crystal, symmetry, theory, NN Fe–Fe separation [Å], Fe–Co nearest-neighbor distance [Å]
Fe5Co, #164, r²SCAN, 2.45, 2.46